Calculated properties

Nb3Fe8Ir in P3m1 by DFT-r2SCAN => nearest neighbours (Fe–Fe) 2.38 Å, nearest neighbours (Nb–Fe) 2.72 Å, nearest neighbours (Fe–Ir) 2.74 Å
GdYO$_3$ in Pnma, #62 by DFT-r2SCAN => nearest neighbours (Y–O) 2.22 Å, nearest neighbours (Gd–O) 2.25 Å
Ba4Ta2O9 in P-3c1 by DFT-r2SCAN => nearest neighbours (Ta–O) 1.92 Å, nearest neighbours (Ba–O) 2.52 Å
KLiHfF$_6$ in P$\bar{3}$1c, #163 by DFT-r2SCAN => nearest neighbours (Hf–F) 2.00 Å, nearest neighbours (Li–F) 2.04 Å, nearest neighbours (K–F) 2.67 Å
BaPdGe2 in Pmmn by DFT-r2SCAN => nearest neighbours (Pd–Ge) 2.58 Å, nearest neighbours (Ba–Ge) 3.34 Å
MgNiSn$_4$ in I4/mcm, #140 by DFT-r2SCAN => nearest neighbours (Ni–Sn) 2.78 Å, nearest neighbours (Mg–Sn) 3.06 Å
Y$_4$AuTeSe$_2$ in P2/m, #10 by r2SCAN+rVV10 => nearest neighbours (Y–Se) 2.86 Å, nearest neighbours (Y–Au) 2.90 Å, nearest neighbours (Y–Te) 3.03 Å
BaAg$_{10}$Zn$_2$ in Fmmm, #69 by DFT-r2SCAN => nearest neighbours (Ag–Zn) 2.69 Å, nearest neighbours (Ag–Ag) 2.70 Å, nearest neighbours (Ba–Ag) 3.40 Å
ordered Ni$_3$Ga$_{1.5}$Al$_{0.5}$ in P2$_1$/m, #11 by DFT-r2SCAN => nearest neighbours (Ni–Al) 2.38 Å, nearest neighbours (Ni–Ga) 2.41 Å, nearest neighbours (Ni–Ni) 2.48 Å
NaSrInF6 in P-31c by DFT-r2SCAN => nearest neighbours (In–F) 2.08 Å, nearest neighbours (Na–F) 2.27 Å, nearest neighbours (Sr–F) 2.44 Å
C$_{12}$H$_{14}$Cl$_2$N$_2$Zn in C2/c, #15 by r2SCAN+rVV10 => nearest neighbours (N–H) 1.02 Å, nearest neighbours (H–C) 1.08 Å, nearest neighbours (C–C) 1.39 Å, nearest neighbours (N–Zn) 2.04 Å, nearest neighbours (Zn–Cl) 2.25 Å
Sr6PN2F3 in C2/m by DFT-r2SCAN => nearest neighbours (Sr–F) 2.51 Å, nearest neighbours (Sr–N) 2.60 Å, nearest neighbours (Sr–P) 2.92 Å